Calculated properties

With r²SCAN0, we obtain for BiMg8Sc15O32 (R-3m) a density of 3.92 g/cm³ and an energy above competing phases of 77 meV/atom.
Calculations on CsNa2MnO4 (I-42m) with HSE06 yield a sizes of the largest moments within atomic spheres (Mn) of 1.60 μB.
With HSE06, we obtain for C14H20CuN4O12Zn (P-1) a sizes of the largest moments within atomic spheres (Cu) of 0.70 μB.
With r2SCAN, we obtain for V4Co2N (Fd-3m) a magnetic moment of 0.48 μB per atom.
With r²SCAN + SOC, we obtain for PaO2Br (Cmcm) a valence spin splitting of 0.00 meV, a valence spin splitting coefficient α of 0.00 eV Å, a conduction spin splitting of 0.00 meV and a conduction spin splitting coefficient α of 0.00 eV Å.
Calculations on La2Ti2O7 (Cmc21) with r2SCAN (remark: signs depend on the cell's orientation) yield an ions' part of the Pockels coefficient (r33) of -15.3 pm/V, an ions' part of the Pockels coefficient (r51) of -15.1 pm/V, an ions' part of the Pockels coefficient (r13) of -11.0 pm/V, an ions' part of the Pockels coefficient (r23) of -3.84 pm/V and an ions' part of the Pockels coefficient (r42) of 2.22 pm/V.
Calculations on Rb2Cu2Cl5 (Ima2) with r²SCAN+U+rVV10 yield a states at the Fermi level per eV per atom of its element (Cu 3d) of 0.69 and a states at the Fermi level per eV per atom of its element (Cl 3p) of 0.18.
With r²SCAN+rVV10, we obtain for BaYAgTe3 (Cmcm) (300 K) a lattice thermal conductivity (a) of 2.0 W/(m K), a lattice thermal conductivity (b) of 0.98 W/(m K) and a lattice thermal conductivity (c) of 1.3 W/(m K).
Calculations on Mg4NiSTe4 (I-4) with PET-OMat-S (machine-learned potential) yield an elastic constant C44 of 13.36 GPa, a Poisson's ratio (Hill average) of 0.398, a longitudinal speed of sound in a polycrystal of 3.689 km/s, a transverse speed of sound in a polycrystal of 1.522 km/s and an elastic Debye temperature of 164.7 K.
Calculations on a N monovacancy in Sr3WN4 (Pmn21) (2a site, fractional coordinates 0, 0.82, 0.14, growth limit where the defect forms most readily) with r²SCAN with HSE06 band edges (remark: further charges may be stable) yield a formation energy with Fermi level at valence band top (charge +1) of -1.11 eV.
Calculations on Li2SnTe3 (Cc) with SevenNet-0 (machine-learned potential) yield a formation energy of -0.59 eV per atom.
Calculations on Rb2HgSnSe4 (I-42m) with r2SCAN yield a volume of 31.2 Å³ per atom.